Simulation summary

Sc$_{2}$AlHg (Fm$\bar{3}$m, no. 225) by r2SCAN meta-GGA → minimum optical phonon frequency ω$_{min}$ at the Γ point (imaginary modes negative) 110.2 1/cm
NiPtSn$_{2}$ (P$\bar{3}$m1, no. 164) by HSEsol → minimum optical phonon frequency ω$_{min}$ at the Γ point (imaginary modes negative) 128.1 1/cm
V$_{3}$B$_{4}$ (Immm, no. 71), +2% uniaxial strain along [100], other dimensions held by DFT (PBEsol) → minimum optical phonon frequency ω$_{min}$ at the Γ point (imaginary modes negative) 247.2 1/cm
SnSi$_{3}$ (Pmmn, no. 59), -2.25% biaxial strain in the (010) plane, other dimensions held by DFT-LDA → minimum optical phonon frequency ω$_{min}$ at the Γ point (imaginary modes negative) 66.43 1/cm